{"formula": "orthorhombic molybdenum digermanide", "xc": "r2SCAN meta-GGA", "modulus of rigidity [GPa]": 124, "modulus of elasticity [GPa]": 301, "Poisson's ratio (μ)": 0.21, "crystal density [g/cm3]": 8.50, "bulk modulus [GPa]": 172, "universal anisotropic index": 0.06, "observed": "MoGe2 (β, MoSi2 type, I4/mmm): density = 8.91 g/cm³ (calculated from X-ray cell)"}
{"formula": "Ba4Sr5B6N12", "sg": "P-43m, No. 215", "xc": "r2SCAN meta-GGA", "modulus of rigidity [GPa]": 32, "modulus of elasticity [GPa]": 83}
{"formula": "ZrPd6Cu", "sg": "P4/mmm", "xc": "r2SCAN meta-GGA", "modulus of rigidity [GPa]": 54.1, "modulus of elasticity [GPa]": 148, "Poisson's ratio (μ)": 0.36, "crystal density [g/cm3]": 10.9, "bulk modulus [GPa]": 179, "universal anisotropic index": 2.3}
{"formula": "C7H5Cl2FN2O3", "sg": "P-1, No. 2", "xc": "r2SCAN+rVV10", "modulus of rigidity [GPa]": 7.3, "modulus of elasticity [GPa]": 18.8, "Poisson's ratio (μ)": 0.30, "crystal density [g/cm3]": 1.95, "bulk modulus [GPa]": 14.6, "universal anisotropic index": 4.2}
{"formula": "C14H12O5", "sg": "P-1", "xc": "r2SCAN+rVV10", "modulus of rigidity [GPa]": 6.9, "modulus of elasticity [GPa]": 17.6, "Poisson's ratio (μ)": 0.27, "crystal density [g/cm3]": 1.54, "bulk modulus [GPa]": 12.0, "universal anisotropic index": 3.9}
{"formula": "Ta2MoPt", "sg": "P4/mmm, No. 123", "xc": "r2SCAN meta-GGA", "modulus of rigidity [GPa]": 84.1, "modulus of elasticity [GPa]": 227, "Poisson's ratio (μ)": 0.35, "crystal density [g/cm3]": 16.3, "bulk modulus [GPa]": 253, "universal anisotropic index": 0.31}
{"formula": "Rb2Hg(CN)4", "sg": "Fd-3m", "xc": "r2SCAN+rVV10", "modulus of rigidity [GPa]": 2.2, "modulus of elasticity [GPa]": 6.3, "Poisson's ratio (μ)": 0.44, "crystal density [g/cm3]": 2.81, "bulk modulus [GPa]": 17.3, "universal anisotropic index": 1.0, "observed": "Rb2Hg(CN)4 (α, R-3c): density = 2.881 g/cm³"}
{"formula": "Mn2P2O7", "sg": "P21/c", "xc": "r2SCAN+U", "modulus of rigidity [GPa]": 53.8, "modulus of elasticity [GPa]": 140, "Poisson's ratio (μ)": 0.30, "crystal density [g/cm3]": 3.74, "bulk modulus [GPa]": 115, "universal anisotropic index": 0.59, "observed": "Mn2P2O7 (C2/m): density = 3.707 g/cm³"}
{"formula": "ZnCr4N5", "sg": "I4/m, No. 87", "xc": "r2SCAN meta-GGA", "modulus of rigidity [GPa]": 160, "modulus of elasticity [GPa]": 397}
{"formula": "TiFe7", "sg": "Im-3m, No. 229", "xc": "r2SCAN meta-GGA", "modulus of rigidity [GPa]": 43}
{"formula": "K2LiCoH6", "sg": "R-3m, No. 166", "xc": "r2SCAN+rVV10", "modulus of rigidity [GPa]": 23, "modulus of elasticity [GPa]": 54}
{"formula": "NaHg", "sg": "Cmcm, No. 63", "xc": "r2SCAN meta-GGA", "modulus of rigidity [GPa]": 8.1, "modulus of elasticity [GPa]": 21.5, "Poisson's ratio (μ)": 0.33, "crystal density [g/cm3]": 7.39, "bulk modulus [GPa]": 21.2, "universal anisotropic index": 0.53}
{"formula": "Au3Bi5Sb", "sg": "P31m, No. 157", "xc": "r2SCAN+rVV10", "modulus of rigidity [GPa]": 15.0, "modulus of elasticity [GPa]": 41.3, "Poisson's ratio (μ)": 0.38, "crystal density [g/cm3]": 11.8, "bulk modulus [GPa]": 55.9, "universal anisotropic index": 2.2}
{"formula": "YBiO4", "sg": "P2/c, No. 13", "xc": "r2SCAN meta-GGA", "modulus of rigidity [GPa]": 42, "modulus of elasticity [GPa]": 115}
{"formula": "C3H3LiMnO6", "sg": "P213, No. 198", "xc": "r2SCAN+U+rVV10", "modulus of rigidity [GPa]": 12.3, "modulus of elasticity [GPa]": 29.9, "Poisson's ratio (μ)": 0.22, "crystal density [g/cm3]": 2.02, "bulk modulus [GPa]": 17.7, "universal anisotropic index": 0.35}
{"formula": "Ba(IO3)2", "sg": "P-3", "xc": "r2SCAN meta-GGA", "modulus of rigidity [GPa]": 16, "modulus of elasticity [GPa]": 40}
{"formula": "Mg2CdZn2Te5", "sg": "I-4m2", "xc": "r2SCAN+rVV10", "modulus of rigidity [GPa]": 16.7, "modulus of elasticity [GPa]": 44.4, "Poisson's ratio (μ)": 0.33, "crystal density [g/cm3]": 4.91, "bulk modulus [GPa]": 44.0, "universal anisotropic index": 0.78}
{"formula": "Ti2Sb3S4", "sg": "P-1, No. 2", "xc": "r2SCAN+D4", "modulus of rigidity [GPa]": 15, "modulus of elasticity [GPa]": 39}
{"formula": "YIrCu", "sg": "Imma", "xc": "r2SCAN meta-GGA", "modulus of rigidity [GPa]": 54.6, "modulus of elasticity [GPa]": 147, "Poisson's ratio (μ)": 0.34, "crystal density [g/cm3]": 11.2, "bulk modulus [GPa]": 153, "universal anisotropic index": 0.62}
{"formula": "NaBO2", "sg": "R-3c", "xc": "r2SCAN meta-GGA", "modulus of rigidity [GPa]": 22.8, "modulus of elasticity [GPa]": 59.9, "Poisson's ratio (μ)": 0.31, "crystal density [g/cm3]": 2.54, "bulk modulus [GPa]": 49.2, "universal anisotropic index": 0.92, "observed": "density = 2.464 g/cm³ (hexagonal)"}
{"formula": "La2Ni3Ga", "sg": "P63/mmc, No. 194", "xc": "r2SCAN meta-GGA", "modulus of rigidity [GPa]": 15.9, "modulus of elasticity [GPa]": 44.8, "Poisson's ratio (μ)": 0.41, "crystal density [g/cm3]": 7.16, "bulk modulus [GPa]": 83.6, "universal anisotropic index": 1.2}
{"formula": "Cu3AlS4", "sg": "I-42m, No. 121", "xc": "r2SCAN meta-GGA", "modulus of rigidity [GPa]": 24.1, "modulus of elasticity [GPa]": 66.3, "Poisson's ratio (μ)": 0.38, "crystal density [g/cm3]": 4.01, "bulk modulus [GPa]": 88.6, "universal anisotropic index": 2.0}
{"formula": "MgCuP", "sg": "F-43m, No. 216", "xc": "r2SCAN meta-GGA", "modulus of rigidity [GPa]": 43.0, "modulus of elasticity [GPa]": 111, "Poisson's ratio (μ)": 0.29, "crystal density [g/cm3]": 4.05, "bulk modulus [GPa]": 86.6, "universal anisotropic index": 0.00}
{"formula": "Mg2Cu3Al2", "sg": "R-3m, No. 166", "xc": "r2SCAN meta-GGA", "modulus of rigidity [GPa]": 47.8, "modulus of elasticity [GPa]": 121, "Poisson's ratio (μ)": 0.26, "crystal density [g/cm3]": 4.48, "bulk modulus [GPa]": 82.7, "universal anisotropic index": 0.81}